Mn4Co8Ga3As in R-3m; r2SCAN; E_hull: 0.0 meV/atom; atomisation energy per atom: 4.12 eV/atom; N(E_F): 0.48 per eV per atom; bare electronic specific heat coefficient γ: 17.9 mJ/(mol K²); mass density: 8.82 g/cm³